Computed values

[r2SCAN+rVV10] cubic OsTiSrKO6 (F-43m, #216): total spin moment = 0.00 μB/formula unit
[r2SCAN+U+rVV10] triclinic MnCoKCl6 (P1, #1): total spin moment = 0.00 μB/formula unit
[HSEsol] rhombohedral WBSe3 (R3m, #160): total spin moment = 0.00 μB/formula unit
[PBE+U] rhombohedral CrScB2O6 (R-3, #148): total spin moment = 3.0 μB/formula unit
[HSE06] monoclinic ScNi2ErO5 (P2/c, #13) (remark: 4f moments left out): total spin moment = 0.00 μB/formula unit
[r²SCAN] tetragonal Au3Mn2Si (P4/nmm, #129) (remark: the magnetic order is undecided): total spin moment = 0.00 μB/formula unit
[RPBE] Mn4Nb2O9 (P-3c1) (remark: in its own antiferromagnetic order): total spin moment = 0.00 μB/formula unit
[r2SCAN+U] La2NiSnO6 (P21/c): total spin moment = 0.00 μB/formula unit
[PBEsol] YHf2Co3 (P4/mmm) (remark: doubtful): total spin moment = 1.54 μB/formula unit
[r²SCAN] monoclinic CuLi2F4 (C2/c, #15): total spin moment = 0.00 μB/formula unit
[AM05] tetragonal SnCo2Sc (P4/mmm, #123) (remark: other calculations of this phase find no net moment): total spin moment = 0.84 μB/formula unit
[r²SCAN] tetragonal copper nitroprusside (CuFeC5N6O) (remark: other calculations of this phase find no net moment): total spin moment = 1.00 μB/formula unit